Computed values

crystal; space group; method; specific heat at 300 K [J/(g K)]
cotunnite HfO2; Pnma; r²SCAN; 0.270
BiInO3; Pna21; r²SCAN; 0.285